First-principles data

When Pnma NiSi(001) on Pca21 HfO2(100) is calculated with r2SCAN+rVV10 with HSE06 band edges (remark: this method failed a lab check: a barrier's change between two metals on one substrate), the Ec − EF at the interface is 1.48 eV and the EF − Ev at the interface is 4.56 eV.
When VPt/F-terminated diamond (001) is calculated with r2SCAN with HSE06 band edges (remark: this method failed its lab check), the Ec − EF at the interface is 1.71 eV and the EF − Ev at the interface is 3.59 eV.